Ca<sub>2</sub>Ni<sub>3</sub>IrSn<sub>4</sub> intermetallic (P-4m2, no. 115); r²SCAN; unit cell volume (10 atoms) 200.1 Å³
BaB<sub>3</sub>C<sub>2</sub>N (C2/c, no. 15); r²SCAN; unit cell volume (Z = 4) 374.6 Å³
Hg2SiSeS3 (P1); PET-OMAD-S (machine-learned potential); unit cell volume 162.4 Å³; number of atoms in the cell 7
alpha-Al<sub>2</sub>SrO<sub>4</sub>; r2SCANh; unit cell volume (28 atoms) 381.1 Å³; volume per atom 13.61 Å³
Hf4C3 (C2/m); r²SCAN; unit cell volume (14 atoms) 198.2 Å³
Ta10Ir4Cu (P42/mnm); r²SCAN; unit cell volume (30 atoms) 492.9 Å³; volume per atom 16.43 Å³
cotunnite HfO<sub>2</sub>; r2SCAN+SOC; unit cell volume (12 atoms) 118.7 Å³; volume per atom 9.894 Å³
MoNb<sub>3</sub>CN<sub>2</sub> (Imm2, no. 44); PET-MAD-S 1.6 (machine-learned potential); unit cell volume (14 atoms) 166.4 Å³; volume per atom 11.88 Å³
CdCu<sub>2</sub>SiTe<sub>4</sub> (Fmm2, no. 42); HSE06; unit cell volume 903.6 Å³; number of atoms in the cell 32; volume per atom 28.24 Å³
Gd2S3-type Y<sub>2</sub>O<sub>3</sub> (Pnma, no. 62); PET-MAD-S 1.6 (machine-learned potential); unit cell volume (20 atoms) 257.0 Å³
cuprite (Cu<sub>2</sub>O); PBEsol; unit cell volume 75.80 Å³; number of formula units Z 2; volume per atom 12.63 Å³
KSiBO<sub>4</sub> (P31c, no. 159); r²SCAN; unit cell volume (Z = 2) 163.0 Å³